DFT results

| crystal | space group | method | formation energy relative to the convex hull [meV/atom] | D_calc [g/cm³] | DFT+SOC formation energy [eV/atom] |
|---|---|---|---|---|---|
| AmMn₃Ba₄O₁₂ | R3̄m | r2SCAN+U | 0.0 | 6.86 | -2.738 |
| HgRb₂FrF₆ | P2₁/c | DFT (r2SCAN) | 24 | 5.30 | -2.296 |